crystal, space group, case, functional, substitution energy E_sub [eV]
PtTa, "Pmma, no. 51", "Al_{Pt}, 1 in every 16 substituted", GGA-PBEsol, 0.83